r²SCAN predicts that MgRh<sub>5</sub> in Cm, no. 8 has a computed band gap of 0.00 eV. HSE gives YTe2Se in Cmcm a computed band gap of 0.00 eV.